- NbSiO4 (I41/amd, No. 141): r2SCAN magnetic moment 0.00 μB per formula unit
- FeLiCl4 (I-4, No. 82): PBEsol (remark: another spin order may be lower) magnetic moment 5.00 μB per formula unit
- Cu3POSe3 (Cm, No. 8): HSE06 magnetic moment 0.00 μB per formula unit
- Mg3GeSe4 (I4/mmm): r²SCAN+rVV10 magnetic moment 0.00 μB per formula unit
- CoFeMg2Ge2 (P-4m2, No. 115): r2SCAN magnetic moment 0.00 μB per formula unit
- AlLa (Pm-3m, No. 221): r2SCAN magnetic moment 0.00 μB per formula unit
- NaAl5ON5H (C2/m): r2SCAN magnetic moment 0.00 μB per formula unit
- MnZrGe (I4/mmm, No. 139): PBEsol (remark: other calculations of this phase find no net moment) magnetic moment 1.71 μB per formula unit
- GaSiS (R-3m, No. 166): r²SCAN+D4 magnetic moment 0.00 μB per formula unit
- CePt2Au3 (Imm2): r2SCAN (remark: the magnetic order is undecided) magnetic moment 0.00 μB per formula unit
- Ir3TaCu2S8 (I-42m, No. 121): HSE06 magnetic moment 0.00 μB per formula unit
- CsCl-type CoTi: BLYP magnetic moment 0.87 μB per formula unit
- SnNi2Pu2 (P4/mbm, No. 127): LDA+SOC (remark: not the ground state) magnetic moment 8.65 μB per formula unit
- BiNb2O6 (Pmc21): r2SCAN (remark: the magnetic order is undecided) magnetic moment 1.00 μB per formula unit
- CuS2C2O6H6 (P-1, No. 2): PBE0 (remark: another spin order may be lower) magnetic moment 1.00 μB per formula unit
- NbMnSe4 (P-6m2, No. 187): LDA (remark: another spin order may be lower) magnetic moment 1.17 μB per formula unit
- TcMnO3 (R3, No. 146): r²SCAN+U magnetic moment 8.0 μB per formula unit
- CdSbAs (I212121, No. 24): r²SCAN+rVV10 magnetic moment 0.00 μB per formula unit
- CdMnS2 (P-3m1): PBE (remark: not the ground state) magnetic moment 5.00 μB per formula unit
- EuHgPb (P63mc): r2SCAN magnetic moment 0.00 μB per formula unit
- defect chalcopyrite zinc thiogallate: r²SCANh magnetic moment 0.00 μB per formula unit
- Sc6GeSe5 (C2/m, No. 12): r2SCAN magnetic moment 0.00 μB per formula unit
- SnMg2GeN4 (I-4, No. 82): r2SCAN magnetic moment 0.00 μB per formula unit
- Ni7MnH2 (Fm-3m, No. 225): r2SCAN magnetic moment 7.79 μB per formula unit
- Cs2Se2 (Immm, No. 71): r²SCAN+rVV10 magnetic moment 0.00 μB per formula unit
- LaVGe4 (F222): PBEsol (remark: another spin order may be lower) magnetic moment 0.68 μB per formula unit
- CsInO2 (I-42d): r2SCAN magnetic moment 0.00 μB per formula unit
- Cu2SmGe2 (I4/mmm, No. 139): PBE (remark: 4f moments left out) magnetic moment 0.00 μB per formula unit
- NH4MnAs3S6 (R3, No. 146): r2SCAN magnetic moment 0.00 μB per formula unit
- BePt2K (R-3m, No. 166): r²SCAN+rVV10 magnetic moment 0.00 μB per formula unit
- double perovskite OsNiBa2O6: r²SCAN+U magnetic moment 4.0 μB per formula unit
- Sn3FeRe2 (Cmmm, No. 65): r2SCAN (remark: another spin order may be lower) magnetic moment 3.15 μB per formula unit